Computed values

With DFT (PBEsol), we obtain for Zr4HfCN4 [R3m] a volume of the conventional unit cell (hexagonal axes, Z = 3) of 357.5 Å³.
With DFT (PBEsol), we obtain for VWCN [R3m] a volume of the conventional unit cell (hexagonal axes) of 115.7 Å³ and a number of formula units Z of 3.
With vdW-DF-cx, we obtain for antifluorite Mg2Ge a volume of the conventional unit cell (12 atoms) of 266.0 Å³.
Calculations on CrW7S16 [P-6m2] with HSE06+D3 yield a cell volume V (Z = 1) of 399.8 Å³.